Computed values

crystal & symmetry & case & method & remark & result & experimental value \\
\hline
AlAs$_3$Ga$_3$N & Pm, No. 6 & +1% biaxial strain parallel to (001), zero out-of-plane strain & GFN1-xTB (tight binding) & - & minimum optical phonon frequency ω$_{min}$ at the Γ point (imaginary modes negative) 43.90 1/cm & - \\
Mg2TeSe & P3m1 & - & r²SCAN+SOC & - & magnitude of the valence-band spin splitting 0.00 meV; conduction-electron spin splitting 0.00 meV & - \\
barium hafnium nitride (BaHfN$_2$) & P4/nmm, No. 129 & - & r²SCAN & - & density ρ 7.97 g/cc; E$_{compound}$ − E$_{competing}$ phases -115 meV per atom; cohesive energy 6.07 eV/atom & - \\
lithium lanthanum neptunium telluride (Li$_2$LaNpTe$_4$) & P2/m, No. 10 & - & r²SCAN+rVV10 shifted to the HSE06 gap & - & n(589 nm) nearly ⊥ bc 3.05; refractive index at 589 nm for light polarized along b 3.29; refractive index n for 589 nm light polarised at 6° to the c axis 3.55 & - \\
calcium bismuth oxide (CaBi$_2$O$_4$) & R$\bar{3}$m, No. 166 & - & r²SCAN+rVV10 & - & energy above the convex hull 99 meV per atom; cohesive energy 4.50 eV/atom; density ρ 6.82 g/cc; formation energy per atom including spin-orbit coupling -1.720 eV/atom & - \\
Ge$_3$Ru$_8$Si$_9$ & C2, No. 5 & - & GGA-PBEsol & doubtful: the cells may differ in a second way, such as a distortion that only some of them made, so their differences needn't come from the stated change & formation energy -0.57 eV/atom & - \\
Ga$_2$SSe$_2$ & Cc, No. 9 & - & r²SCAN & - & effective hole mass along a direction tilted 8° from the c axis 0.55 m_0; hole effective mass m$_h$* at 8° from the (100) normal 1.9 m_0; hole effective mass along the b axis 6.0 m_0 & - \\
Cd$_3$Se$_5$Sn$_3$Te & P3m1, No. 156 & - & r²SCAN & - & cell volume per atom 33.8 Å^3/atom & - \\
In2SnS & I-42d & at 300 K & r²SCAN+rVV10 & - & cubic anharmonic force as a percentage of the harmonic force at classical thermal displacements 21; Γ$_{4ph}$ as a percentage of Γ$_{total}$ for heat-carrying phonons 22; wave-like tunneling share of κ$_L$ in percent 2 & - \\
Br$_4$CsOPa & C2/m, No. 12 & - & r²SCAN+rVV10 & - & n-type DOS effective mass 20 m_0; conduction-band effective DOS at room temperature 2.2e+21 cm^-3; energy of the next conduction band above the lowest one 0.19 eV; m$_h$ 1.4 m_0; m$_{dh}$* 1.6 m_0; valence-band effective DOS at room temperature 5.1e+19 cm^-3 & - \\
LiOH (anhydrous lithium hydroxide) & P4/nmm, No. 129 & - & HSE & - & calculated E$_g$^dir 6.15 eV; bandgap calculated with spin–orbit coupling (SOC) 6.14 eV & - \\
lithium calcium thorium chloride (Li$_2$CaThCl$_8$) & P$\bar{1}$, No. 2 & - & r²SCAN+rVV10 & - & mean Bader charge on lithium atoms 0.90 e; mean Bader charge on calcium atoms 1.61 e; mean Bader charge on thorium atoms 2.63 e; mean Bader charge on chlorine atoms -0.76 e & - \\
rock-salt ZnO & Fm-3m & - & r²SCAN & - & ε(0) 24.4 & ZnO (P63mc): static permittivity = 9.26 \\
rhodium telluride (Rh$_3$Te$_2$) & Cmcm, No. 63 & (001) facet, terminated by half a plane of Te, with Rh beneath & r²SCAN & - & work function 4.51 eV & - \\
a-Si$_{0.7}$Al$_{0.3}$O$_{1.85}$/4H-SiC insulator-semiconductor interface & - & - & r²SCAN with hybrid band edges & a learned potential made the glass & hole injection barrier 3.386 eV & - \\
In$_2$Si$_2$O$_7$ (indium pyrosilicate) & C2/m, No. 12 & Si$_\text{i}$ center, in the growth regime where the defect forms most readily & r²SCAN with HSE06 band edges & further charges may be stable & formation energy with the Fermi level at midgap 3.14 eV & - \\
indium aluminum selenide (InAlSe$_2$) & C2/c, No. 15 & n-type conduction & HSE06+SOC & - & peak thermoelectric power factor per relaxation time at 600 K for a thermopower magnitude of 100 μV/K or more 8.3 ×10¹⁰ W/(m K² s); peak thermoelectric power factor per relaxation time at 900 K for a thermopower magnitude of 100 μV/K or more 18 ×10¹⁰ W/(m K² s) & - \\
BiCeCu$_2$O$_2$Se$_2$ & P4mm, No. 99 & - & MGGAC & - & D(E) averaged from about 0.2 eV below to about 0.2 eV above E$_F$ 0.694 states/eV per atom; spin polarisation in the vicinity of the Fermi level 97.61 %; maximum local spin moment 0.993 μB & - \\
SrCuZnAl intermetallic & R3m, No. 160 & - & r²SCAN & - & unsigned quadrupole coupling constant (QCC) of Cu 21.8 MHz; highest NQR transition frequency for Cu 10.9 MHz; zinc electric field gradient (V$_{zz}$) 7.38 ×10²¹ V/m²; η$_Q$(Zn) 0.00; unsigned quadrupole coupling constant (QCC) of Zn 21.8 MHz; highest NQR transition frequency for Zn 6.53 MHz & - \\
iron nickel silicide (FeNiSi) & Pnma, No. 62 & v$_\text{Ni}^{0}$ center, at the Ni-rich extreme & r²SCAN & - & ΔE$_f$ 1.65 eV & - \\
GePt$_2$Si$_2$ & P6$_3$/mmc, No. 194 & same cell size and shape as Pt$_2$SnSi$_2$ & HSE & - & calculated band gap 0.00 eV & - \\
alpha-anhydrous magnesium chloride & R$\bar{3}$m, No. 166 & T = 600 K & r²SCAN+rVV10 & - & median mean free path of heat carriers 7.0 nm; median group velocity of heat-carrying phonons 3.2 km s⁻¹; median lifetime of the phonons responsible for heat conduction 1.9 ps & - \\
dysprosium magnesium chromium sulfide (DyMg$_2$Cr$_3$S$_8$) & R$\bar{3}$m, No. 166 & - & r²SCAN & - & cell volume per atom 20.2 Å^3/atom & - \\
lanthanum palladium nickel phosphide (LaPdNiP$_2$) & I$\bar{4}$m2, No. 119 & - & GGA-PBEsol & - & minimum optical phonon frequency ω$_{min}$ at the Γ point (imaginary modes negative) 93.61 1/cm; basal-plane resistivity due to electron-phonon scattering at room temperature 33.35 micro-ohm cm; c-axis resistivity due to electron-phonon scattering at room temperature 19.69 micro-ohm cm; electron-phonon coupling strength λ 0.371; average distance an electron travels between collisions at room temperature 6.552 nm & - \\